Simulation summary

Formula  Space group  Method  Spin-resolved λtr for the minority channel
CoPd₇  I4/mmm, no. 139  GGA-PBEsol  0.47